DFT results

According to DFT (r2SCAN), CdS$_{2}$Zn (R3m) has a cell volume V (hexagonal axes) of 536.9 Å³, a number of formula units Z of 6 and a volume per atom of 22.37 Å³.